DFT results

Formula	Symmetry	Theory	Calculated energy band gap [eV]
Ga4SnTeSe3	Pa-3	DFT-HSE06	1.97